NiFe12Ge3 (Pm-3m) by DFT (r2SCAN) -> ωp 4.78 eV, rms Fermi velocity ⟨v_F²⟩^(1/2) 4.02 ×10⁵ m/s, interconnect figure of merit ρλ 12.0 ×10⁻¹⁶ Ω m², transport spin polarization Pt 83 %
Ag2Pd3Sr (P6/mmm) by DFT (r2SCAN) -> ωp 4.24 eV, rms Fermi velocity ⟨v_F²⟩^(1/2) 6.37 ×10⁵ m/s, interconnect figure of merit ρλ 18.4 ×10⁻¹⁶ Ω m², smallest principal plasma frequency 4.02 eV, largest principal plasma frequency 4.66 eV, ρλ along the most favorable axis 17.8 ×10⁻¹⁶ Ω m²
In3Ag2RhLa3 (P-62m) by DFT (r2SCAN) -> ωp 3.24 eV, rms Fermi velocity ⟨v_F²⟩^(1/2) 3.52 ×10⁵ m/s, interconnect figure of merit ρλ 18.3 ×10⁻¹⁶ Ω m², smallest principal plasma frequency 3.17 eV, largest principal plasma frequency 3.38 eV, ρλ along the most favorable axis 15.0 ×10⁻¹⁶ Ω m²
GaAu2Cu2 (Cmc21) by DFT (r2SCAN) -> ωp 5.93 eV, rms Fermi velocity ⟨v_F²⟩^(1/2) 8.43 ×10⁵ m/s, interconnect figure of merit ρλ 12.3 ×10⁻¹⁶ Ω m², smallest principal plasma frequency 4.72 eV, largest principal plasma frequency 6.46 eV, ρλ along the most favorable axis 10.1 ×10⁻¹⁶ Ω m²
ordered FeTe0.75Se0.25 (Imm2) by r2SCAN+rVV10 -> ωp 0.46 eV, rms Fermi velocity ⟨v_F²⟩^(1/2) 1.50 ×10⁵ m/s, interconnect figure of merit ρλ 365 ×10⁻¹⁶ Ω m², smallest principal plasma frequency 0.24 eV, largest principal plasma frequency 0.54 eV, ρλ along the most favorable axis 267 ×10⁻¹⁶ Ω m²
BiCaBa (P4/nmm) by r2SCAN+rVV10 -> ωp 1.18 eV, rms Fermi velocity ⟨v_F²⟩^(1/2) 2.50 ×10⁵ m/s, interconnect figure of merit ρλ 109 ×10⁻¹⁶ Ω m², smallest principal plasma frequency 1.17 eV, largest principal plasma frequency 1.21 eV, ρλ along the most favorable axis 106 ×10⁻¹⁶ Ω m²
ZnFeY3 (C2/m) by DFT (r2SCAN) -> ωp 2.20 eV, rms Fermi velocity ⟨v_F²⟩^(1/2) 2.50 ×10⁵ m/s, interconnect figure of merit ρλ 27.9 ×10⁻¹⁶ Ω m², smallest principal plasma frequency 1.89 eV, largest principal plasma frequency 2.61 eV, ρλ along the most favorable axis 21.8 ×10⁻¹⁶ Ω m²
AlPdCu2Se4 (I-42m) by DFT (r2SCAN) -> ωp 2.99 eV, rms Fermi velocity ⟨v_F²⟩^(1/2) 3.64 ×10⁵ m/s, interconnect figure of merit ρλ 22.0 ×10⁻¹⁶ Ω m², smallest principal plasma frequency 2.86 eV, largest principal plasma frequency 3.06 eV, ρλ along the most favorable axis 20.9 ×10⁻¹⁶ Ω m²
Zn8Pt4Mg (I4/mmm) by DFT (r2SCAN) -> ωp 6.52 eV, rms Fermi velocity ⟨v_F²⟩^(1/2) 9.02 ×10⁵ m/s, interconnect figure of merit ρλ 11.0 ×10⁻¹⁶ Ω m², smallest principal plasma frequency 5.12 eV, largest principal plasma frequency 7.11 eV, ρλ along the most favorable axis 9.26 ×10⁻¹⁶ Ω m²
Zn2Pt2La3Ge4 (Immm) by DFT (r2SCAN) -> ωp 2.86 eV, rms Fermi velocity ⟨v_F²⟩^(1/2) 4.20 ×10⁵ m/s, interconnect figure of merit ρλ 28.3 ×10⁻¹⁶ Ω m², smallest principal plasma frequency 2.19 eV, largest principal plasma frequency 3.21 eV, ρλ along the most favorable axis 19.4 ×10⁻¹⁶ Ω m²
AlZnAg2S4 (I-4) by DFT (r2SCAN) -> ωp 1.83 eV, rms Fermi velocity ⟨v_F²⟩^(1/2) 1.85 ×10⁵ m/s, interconnect figure of merit ρλ 29.5 ×10⁻¹⁶ Ω m², smallest principal plasma frequency 1.64 eV, largest principal plasma frequency 1.92 eV, ρλ along the most favorable axis 25.9 ×10⁻¹⁶ Ω m²
Ir5Sc2Si3 (Cmc21) by DFT (r2SCAN) -> ωp 2.01 eV, rms Fermi velocity ⟨v_F²⟩^(1/2) 3.43 ×10⁵ m/s, interconnect figure of merit ρλ 44.0 ×10⁻¹⁶ Ω m², smallest principal plasma frequency 0.84 eV, largest principal plasma frequency 2.62 eV, ρλ along the most favorable axis 27.4 ×10⁻¹⁶ Ω m²
Hf5O2N5 (C2/m) by DFT (r2SCAN) -> ωp 2.99 eV, rms Fermi velocity ⟨v_F²⟩^(1/2) 7.20 ×10⁵ m/s, interconnect figure of merit ρλ 40.3 ×10⁻¹⁶ Ω m², smallest principal plasma frequency 1.48 eV, largest principal plasma frequency 4.51 eV, ρλ along the most favorable axis 18.2 ×10⁻¹⁶ Ω m²
Ag3Pd12Ti (P4/mmm) by DFT (r2SCAN) -> ωp 4.12 eV, rms Fermi velocity ⟨v_F²⟩^(1/2) 3.17 ×10⁵ m/s, interconnect figure of merit ρλ 11.6 ×10⁻¹⁶ Ω m², smallest principal plasma frequency 3.49 eV, largest principal plasma frequency 4.40 eV, ρλ along the most favorable axis 10.4 ×10⁻¹⁶ Ω m²
SrIr2Si2 (Fddd) by DFT (r2SCAN) -> ωp 2.16 eV, rms Fermi velocity ⟨v_F²⟩^(1/2) 3.73 ×10⁵ m/s, interconnect figure of merit ρλ 42.7 ×10⁻¹⁶ Ω m², smallest principal plasma frequency 1.60 eV, largest principal plasma frequency 2.45 eV, ρλ along the most favorable axis 36.0 ×10⁻¹⁶ Ω m²
TiLiTe2 (P-3m1) by DFT (r2SCAN) -> ωp 1.22 eV, rms Fermi velocity ⟨v_F²⟩^(1/2) 2.26 ×10⁵ m/s, interconnect figure of merit ρλ 78.2 ×10⁻¹⁶ Ω m², smallest principal plasma frequency 0.66 eV, largest principal plasma frequency 1.42 eV, ρλ along the most favorable axis 58.2 ×10⁻¹⁶ Ω m²
Ni4Y3Si4 (Immm) by DFT (r2SCAN) -> ωp 2.72 eV, rms Fermi velocity ⟨v_F²⟩^(1/2) 2.93 ×10⁵ m/s, interconnect figure of merit ρλ 21.2 ×10⁻¹⁶ Ω m², smallest principal plasma frequency 2.34 eV, largest principal plasma frequency 3.20 eV, ρλ along the most favorable axis 16.2 ×10⁻¹⁶ Ω m²
AlCo2Tm2 (Immm) by DFT (r2SCAN) -> ωp 2.56 eV, rms Fermi velocity ⟨v_F²⟩^(1/2) 2.51 ×10⁵ m/s, interconnect figure of merit ρλ 20.5 ×10⁻¹⁶ Ω m², smallest principal plasma frequency 2.16 eV, largest principal plasma frequency 2.95 eV, ρλ along the most favorable axis 16.7 ×10⁻¹⁶ Ω m²
MnRhZn4 (Immm) by DFT (r2SCAN) -> ωp 3.58 eV, rms Fermi velocity ⟨v_F²⟩^(1/2) 5.61 ×10⁵ m/s, interconnect figure of merit ρλ 22.7 ×10⁻¹⁶ Ω m², smallest principal plasma frequency 2.72 eV, largest principal plasma frequency 4.79 eV, ρλ along the most favorable axis 13.1 ×10⁻¹⁶ Ω m²
SrAu5Zn2 (Immm) by DFT (r2SCAN) -> ωp 5.34 eV, rms Fermi velocity ⟨v_F²⟩^(1/2) 8.20 ×10⁵ m/s, interconnect figure of merit ρλ 15.1 ×10⁻¹⁶ Ω m², smallest principal plasma frequency 4.53 eV, largest principal plasma frequency 6.12 eV, ρλ along the most favorable axis 11.7 ×10⁻¹⁶ Ω m²
Mn5WNb4 (P4/mmm) by DFT (r2SCAN) -> ωp 4.49 eV, rms Fermi velocity ⟨v_F²⟩^(1/2) 5.56 ×10⁵ m/s, interconnect figure of merit ρλ 14.1 ×10⁻¹⁶ Ω m², smallest principal plasma frequency 3.61 eV, largest principal plasma frequency 4.87 eV, ρλ along the most favorable axis 12.1 ×10⁻¹⁶ Ω m²
Ni3Fe (Pmmm) by DFT (r2SCAN) -> ωp 6.68 eV, rms Fermi velocity ⟨v_F²⟩^(1/2) 4.99 ×10⁵ m/s, interconnect figure of merit ρλ 7.24 ×10⁻¹⁶ Ω m², smallest principal plasma frequency 6.19 eV, largest principal plasma frequency 7.55 eV, ρλ along the most favorable axis 4.61 ×10⁻¹⁶ Ω m²
Sn4NiLu (Cmmm) by DFT (r2SCAN) -> ωp 4.31 eV, rms Fermi velocity ⟨v_F²⟩^(1/2) 6.67 ×10⁵ m/s, interconnect figure of merit ρλ 19.9 ×10⁻¹⁶ Ω m², smallest principal plasma frequency 2.49 eV, largest principal plasma frequency 5.25 eV, ρλ along the most favorable axis 13.5 ×10⁻¹⁶ Ω m²
BiInPd (Cmcm) by r2SCAN+rVV10 -> ωp 5.12 eV, rms Fermi velocity ⟨v_F²⟩^(1/2) 7.80 ×10⁵ m/s, interconnect figure of merit ρλ 15.4 ×10⁻¹⁶ Ω m², smallest principal plasma frequency 4.22 eV, largest principal plasma frequency 5.89 eV, ρλ along the most favorable axis 11.6 ×10⁻¹⁶ Ω m²